At the r2SCAN+rVV10 level, Lu2O3(100) [Ia-3] with a BP(100) [F-43m] overlayer shows a shortest nearest-neighbor distance across the interface of 1.37 angstrom and an interface dipole of 3.10 eV.
At the DFT-r2SCAN level, IrIn3 in Pnma shows an average QTAIM charge of Ir of -1.36 e and an average QTAIM charge of In of 0.45 e.
According to r2SCAN+rVV10, PbSiTe2 in Pm has a magnetization M of 0.00 μB/atom.
According to r2SCAN+rVV10, C4H6AgN3 in I-42d (remark: without LO-TO splitting) has a maximum zone-center phonon frequency (no LO-TO splitting) of 3128 cm-1.
At the r2SCAN+rVV10 with HSE06 band edges level, S on Te's site in Cd5TeS4 in I-4m2 (in the growth that favours it most) (remark: Its formation energy is below zero at every Fermi level, so either the crystal takes up this defect in bulk, or a competing phase that would limit it isn't listed) shows a formation energy at the VBM for charge state +1 of 0.31 eV and a formation energy at the VBM for charge state 0 of -0.18 eV.
According to rVV10, ordered HfS1.5Se0.5 in Pm (-0.75% equibiaxial strain in (100)) has a cell volume per atom of 23.3 Å^3/atom.
According to r2SCAN + SOC, silver titanate in C2/c has an intrinsic conductivity per unit relaxation time (σ/τ) at T = 900 K of 0.00047 ×10¹⁸ per Ω m s.
According to DFT-r2SCAN, Nd3AgSiS7 in P63 (remark: signs depend on the cell's orientation) has an e14 component of the piezoelectric stress tensor of 0.15 C/m2, an e15 component of the piezoelectric stress tensor of 0.26 C/m2, an e31 component of the piezoelectric stress tensor of 0.35 C/m2 and an e33 component of the piezoelectric stress tensor of -0.56 C/m2.
At the r2SCAN+rVV10 level, BaAg2SnTe3Se in P1 shows a stiffness coefficient c45 of 1.8 GPa, a stiffness coefficient c46 of 3.1 GPa and a stiffness coefficient c56 of -2.9 GPa.
According to PET-OMat-S (machine-learned potential), a sheet of BiSbTe3 (+4% uniaxial strain along a shortest lattice vector) has an energy difference ΔE with respect to the unstrained lattice of 7.089 meV/atom and a 2D uniaxial stress σ (positive in tension) of 1.652 N/m.
According to DFT-r2SCAN, Ca4Au3Ga in Pmm2 has a stiffness coefficient c44 of 24.0 GPa, a stiffness coefficient c55 of 17.9 GPa and a stiffness coefficient c66 of 30.3 GPa.
According to DFT-r2SCAN, the Mössbauer hyperfine parameters of 119Sn in CaGaSn in P6_3/mmc has an isomeric shift of Sn referred to CaSnO3 or SnO2 of 1.90 mm/s, a Sn Mössbauer ΔEQ of 0.67 mm/s, an electric field gradient Vzz at Sn of -8.13 ×10²¹ V/m² and a Sn quadrupolar asymmetry parameter ηQ of 0.00.